r²SCANh run on VAl₂O₅ (C2/c) finished: maximum local magnetic moment = 0.79 μB, net magnetization = 0.00 T, min(E_non-FM) − EFM = -2 meV per magnetic atom